Simulation summary

Calculations on Ba₃In₂H₆P₆O₁₈ (R3̄) with DFT (r2SCAN) yield a Vzz at the Ba nucleus of -11.4 ×10²¹ V/m², an asymmetry parameter of the electric field gradient at Ba of 0.60, a magnitude of e²qQ/h at the Ba site of 64.9 MHz and a maximum barium nuclear quadrupole resonance (NQR) frequency of 34.4 MHz.
Calculations on Rb2Cu4Cm4S9 (C2/m) with DFT (r2SCAN) yield a Vzz at the Rb nucleus of -3.18 ×10²¹ V/m², an asymmetry parameter of the electric field gradient at Rb of 0.68, a magnitude of e²qQ/h at the Rb site of 10.3 MHz and a maximum rubidium nuclear quadrupole resonance (NQR) frequency of 5.50 MHz.
Calculations on Rb2MnI6 (Fm-3m) with r²SCAN+U+rVV10 yield a Vzz at the Rb nucleus of 0.00 ×10²¹ V/m², a Vzz at the Mn nucleus of 0.00 ×10²¹ V/m², a Vzz at the I nucleus of 45.3 ×10²¹ V/m², an asymmetry parameter of the electric field gradient at I of 0.00, a magnitude of e²qQ/h at the I site of 754 MHz and a maximum iodine nuclear quadrupole resonance (NQR) frequency of 226 MHz.
Calculations on Ti₄GePN₂ (P6̄m2) with DFT (r2SCAN) yield a Vzz at the N nucleus of 0.00 ×10²¹ V/m².
Calculations on Na2LiUBr6 (P21/c) with r²SCAN+U yield a Vzz at the Na nucleus of -0.43 ×10²¹ V/m², an asymmetry parameter of the electric field gradient at Na of 0.95, a magnitude of e²qQ/h at the Na site of 1.08 MHz, a maximum sodium nuclear quadrupole resonance (NQR) frequency of 0.616 MHz, a Vzz at the Li nucleus of 0.054 ×10²¹ V/m² and an asymmetry parameter of the electric field gradient at Li of 0.45.
With DFT (r2SCAN), we obtain for Pd₂La₃Si₂N₃ (I4/mmm) a Vzz at the Si nucleus of -3.47 ×10²¹ V/m² and an asymmetry parameter of the electric field gradient at Si of 0.00.
Calculations on Ge₂SiS₄ (P2₁/c) with r²SCAN+rVV10 yield a Vzz at the Si nucleus of -1.95 ×10²¹ V/m² and an asymmetry parameter of the electric field gradient at Si of 0.70.
Calculations on MnFeGe (Pnma) with DFT (r2SCAN) yield a Vzz at the Ge nucleus of 5.83 ×10²¹ V/m², an asymmetry parameter of the electric field gradient at Ge of 0.59, a magnitude of e²qQ/h at the Ge site of 27.6 MHz and a maximum germanium nuclear quadrupole resonance (NQR) frequency of 4.47 MHz.
With DFT (r2SCAN), we obtain for Sn₂Pd₂ScLa (P3̄m1) a Vzz at the Sn nucleus of 11.2 ×10²¹ V/m² and an asymmetry parameter of the electric field gradient at Sn of 0.00.
With DFT (r2SCAN), we obtain for InCa₂ (Pnma) a Vzz at the In nucleus of 12.1 ×10²¹ V/m², an asymmetry parameter of the electric field gradient at In of 0.73, a magnitude of e²qQ/h at the In site of 226 MHz and a maximum indium nuclear quadrupole resonance (NQR) frequency of 36.0 MHz.
Calculations on Y3Zn3Ga (Imm2) with DFT (r2SCAN) yield a Vzz at the Ga nucleus of 6.57 ×10²¹ V/m², a magnitude of e²qQ/h at the Ga site of 27.2 MHz and a maximum gallium nuclear quadrupole resonance (NQR) frequency of 13.6 MHz.
With DFT (r2SCAN), we obtain for Ir₃Y₂Ge (P6₃/mmc) a Vzz at the Y nucleus of 1.33 ×10²¹ V/m², an asymmetry parameter of the electric field gradient at Y of 0.00, a Vzz at the Ge nucleus of -3.96 ×10²¹ V/m², an asymmetry parameter of the electric field gradient at Ge of 0.00, a magnitude of e²qQ/h at the Ge site of 18.8 MHz and a maximum germanium nuclear quadrupole resonance (NQR) frequency of 3.13 MHz.
With DFT (r2SCAN), we obtain for D022-scandium trialuminide (I4/mmm) a Vzz at the Sc nucleus of -1.01 ×10²¹ V/m², an asymmetry parameter of the electric field gradient at Sc of 0.00, a magnitude of e²qQ/h at the Sc site of 5.38 MHz and a maximum scandium nuclear quadrupole resonance (NQR) frequency of 1.15 MHz.
With DFT (r2SCAN), we obtain for In₅AgPd₂Ca₂ (P4/mbm) a Vzz at the Ca nucleus of -3.41 ×10²¹ V/m², an asymmetry parameter of the electric field gradient at Ca of 0.13, a magnitude of e²qQ/h at the Ca site of 3.36 MHz and a maximum calcium nuclear quadrupole resonance (NQR) frequency of 0.719 MHz.
Calculations on PtZnAsO₆ (P3̄1c) with DFT (r2SCAN) yield a Vzz at the Zn nucleus of -0.64 ×10²¹ V/m², an asymmetry parameter of the electric field gradient at Zn of 0.00, a magnitude of e²qQ/h at the Zn site of 1.88 MHz, a maximum zinc nuclear quadrupole resonance (NQR) frequency of 0.563 MHz, a Vzz at the As nucleus of 3.30 ×10²¹ V/m² and an asymmetry parameter of the electric field gradient at As of 0.00.
Calculations on hauerite (manganese disulfide) with DFT (r2SCAN) yield a Vzz at the Mn nucleus of 0.50 ×10²¹ V/m², an asymmetry parameter of the electric field gradient at Mn of 0.59, a magnitude of e²qQ/h at the Mn site of 4.03 MHz, a maximum manganese nuclear quadrupole resonance (NQR) frequency of 1.14 MHz, a Vzz at the S nucleus of 24.2 ×10²¹ V/m² and an asymmetry parameter of the electric field gradient at S of 0.01.